Calculated properties

r2SCAN run on Sc2GaAl3 [Pmm2] finished: elastic modulus c11 = 138 GPa, elastic modulus c12 = 49.6 GPa, elastic modulus c13 = 47.7 GPa, elastic modulus c22 = 196 GPa, elastic modulus c23 = 52.7 GPa, elastic modulus c33 = 196 GPa
r2SCAN run on Ca2NiZn [P21/m] finished: interband contribution to ε2 at 3 eV = 7.1, interband contribution to ε2 at 5 eV = 2.7
HSE06 with spin-orbit coupling where it matters, at 300 K run on Ga4HgSb4Te [R3m] finished: density of states effective mass for electrons mde with the HSE06 hybrid functional = 0.03 m0
r2SCAN run on InPd2Ca8 [C2/m] finished: interband contribution to ε2 at 3 eV = 4.0, interband contribution to ε2 at 5 eV = 3.7